Calculated properties

crystal  symmetry  case  functional  remark  surface IP (G0W0) [eV]  E$_{vac}$ − E$_{CBM}$ (G0W0, most stable face) [eV]
orthorhombic Cl1 F2 In1  Imma  (010) surface  band alignment in G0W0 (on r2SCAN's bands)  about 0.5 eV more on a face of like energy  10.41  5.68